Within PBEsol, ZnRu₂W (space group Fm3̄m, cubic) is found to have a volume of the unit cell of 221.8 Å³ and a number of formula units Z of 4. Sc2CuGa2 (space group Amm2) was studied in r2SCAN, where its volume of the unit cell (10 atoms) equals 173.7 Å³. LaCa₄SbTe₄ (space group I4/m, tetragonal) was studied in r2SCAN, where its conventional cell volume equals 665.0 Å³ and its number of formula units Z equals 2. Within PET-OMat-S (machine-learned potential), MnCrSb₂O₈ (space group Cmmm, orthorhombic) is found to have a conventional cell volume of 276.3 Å³, a number of formula units Z of 2 and a volume per atom of 11.51 Å³.